1. Ag₅In (#10): hybrid DFT (HSE06) theoretical VBM–CBM gap 0.0 eV
2. Na2InCrF8 (Cmmm): hybrid DFT (HSE06) theoretical VBM–CBM gap 5.2 eV